## Al₅Rh₂ in P6₃/mmc, dilute Sr impurity
r2SCAN results
remark: it replaces Al
dissolution energy at saturation: 2.26 eV
ΔV: 17.3 Å³ per solute atom

## MnH₂C₆O₄S in C2/c
r2SCAN+rVV10 results
in-plane electron mass: 6.5 m_0
electron density-of-states effective mass: 6.0 m_0
effective density of states in the conduction band at room temperature: 3.7e+20 cm⁻³
E(next same-spin CB) − E(lowest CB): 0.01 eV
effective mass (holes): 39 m_0
in-plane hole effective mass: 26 m_0

## Cu₂Ag₇ in C2/m, (100) surface, 17.3 Å thick film
r2SCAN results
electron work function: 4.2 eV

## MgMnNi4 in F-43m
r2SCAN results
E_form: -0.2 eV/atom

## tetragonal copper indium sulfide (101) on top of tetragonal copper gallium diselenide (101), fit 2
r2SCAN+rVV10 results
remark: not checked against measurements
valence band lineup (CuInS₂ measured from CuGaSe₂): -0.14 eV
conduction band lineup (CuInS₂ measured from CuGaSe₂): -0.36 eV

## ScYO₃ in Pnma
r2SCAN results
remark: without LO-TO splitting
highest Γ-point phonon frequency: 666 cm^-1

## BiPbCsI₆ in P312
r2SCAN+rVV10 results
VB1–VB2 splitting: 0.23 eV

## CdK₂GeSe₄ in I-4
r2SCAN+rVV10 results
VB1–VB2 splitting: 0.63 eV

## PdNdGe₂ in Cmcm
r2SCAN results
cell volume per atom: 20 Å³ per atom

## AlMnBeBO₆ in C2
HSE06 results
E_form: -2.4 eV/atom

## CoBaSi₂ in Pmmn
r2SCAN results
R(450 nm): 35 %
R(550 nm): 44 %
R(633 nm): 53 %
R(650 nm): 53 %

## NbGeP in P4/nmm
LDA results
remark: doubtful: it includes the strain energy of another functional's geometry
E_form: -0.6 eV/atom

## CrLiSi₂O₆ pyroxene in P2₁/c
r2SCAN+U results
Cr quadrupolar coupling constant C_Q (absolute value): 3.77 MHz
highest NQR transition frequency for Cr: 1.90 MHz

## Ti6Ga2As in P-62m, Li substituting for Ga, 25% Li
PBEsol results
mean density of states in a window of roughly ±0.4 eV centred on E_F: 1.042 states/eV per atom

## ScCuAl in P-62m
r2SCAN results
ħω_p (intraband, unscreened): 3.88 eV
unscreened plasma energy (minimum over polarisation directions): 2.45 eV
energy of the lowest-lying plasmon: 14.61 eV
plasmonic FOM (−Re ε/Im ε) at 633 nm: 0.10
fraction of incident sunlight absorbed by an opaque specimen: 40 %
fraction of daylight transmitted by a 10-nm-thick film: 23 %

## La2CrN3 in Immm
r2SCAN results
ρλ product along the least favorable axis: 488 ×10⁻¹⁶ Ω m²

## orthorhombic copper monotelluride (001)/cubic gallium phosphide (100) junction, fit 3
r2SCAN+rVV10 results
minimum distance across the interface d_min: 3.24 angstrom
dipole-induced potential shift at the interface: -0.465 eV

## TiNi2 in Immm
r2SCAN results
mean density of states in a window of roughly ±0.2 eV centred on E_F: 0.647 states/eV per atom
average Fermi velocity: 3.167 10⁵ m/s

## LaY3O6 in Ia-3, at 300 K
r2SCAN results
lattice thermal conductivity: 7.1 W/mK
lattice thermal conductivity κ_pure of isotopically pure material: 7.1 W/mK
κ_lat (grain size 100 nm): 3.9 W/mK
phononic thermal diffusivity: 3.3 mm²/s
volumetric heat capacity at constant volume: 2.17 MJ/(m³ K)
heat-capacity-weighted mean anharmonic linewidth relative to frequency (%): 1.7

## SnZr₄GeC₂ in P-6m2
r2SCAN results
shear modulus: 92.2 GPa
Young modulus: 228 GPa
Poisson's ratio: 0.24
theoretical density: 6.96 g/cm3
bulk modulus of elasticity: 145 GPa
A^U: 0.05

## Fe₅Li₇O₁₂ in C2
r2SCAN+U results
magnetic moment per atom: 0.0 Bohr magnetons per atom

## Ga₂SrO₄ in P2₁/c
r2SCAN shifted to the HSE06 gap results
long-wavelength limit of the optical refractive index n_∞: 1.74
optical permittivity ε_opt: 3.02
index of refraction at 589 nm: 1.76
Δn (long-wavelength limit): 0.031
birefringence value (Δn) at λ = 589 nm: 0.032
Abbe number V_d: 43

## Ir₄MoNb₃ in Pmmm
r2SCAN results
electric field gradient V_zz at Mo: -1.36 ×10²¹ V/m²
Mo quadrupolar coupling constant C_Q (absolute value): 0.721 MHz

## RbHg3Cl7 in C2/m
r2SCAN+rVV10 results
effective electron mass at 13° to the [10−1] direction: 0.30 m_0
electron effective mass along b: 0.67 m_0
effective electron mass at 4° to the [101] direction: 0.87 m_0